With DFT-HSE06, we obtain for Sr₃Ga₃Ge₂TaO₁₄ [No. 150] ((0001) plane strained biaxially by +3%, remaining dimensions unchanged) a calculated band gap of 5.07 eV. With DFT-r2SCAN, we obtain for PtTi₆Te₂ [No. 189] a wavelength (dip in reflectance) of 490 nm and a reflectance (dip in reflectance) of 49 %. With DFT-r2SCAN, we obtain for substitutional Sc on the Ga or In site at the In₀.₂₅Ga₀.₇₅N/GaN(0001) heterointerface (2.85 × 10¹⁴ atoms per square centimeter) (remark: a nearly equal site gives another shift) an energy relative to the main interface site (in place of Ga, in the interior of GaN) of 0.11 eV, an energy relative to the main interface site (in place of Ga, in the fifth atomic layer of GaN) of 0.10 eV, an energy relative to the main interface site (in place of Ga, in the third atomic layer of GaN) of 0.08 eV, an energy relative to the main interface site (in place of Ga, in the first atomic layer of GaN) of 0.01 eV, an energy relative to the main interface site (in place of Ga, in the second atomic layer of In0.25Ga0.75N) of 0.10 eV and an energy relative to the main interface site (in place of In, in the second atomic layer of In0.25Ga0.75N) of 0.00 eV. Calculations on ZnBe₂MgS₄ [No. 111] with DFT-PBEsol yield a lowest optical phonon at the zone centre (negative if imaginary) of 111.7 cm⁻¹.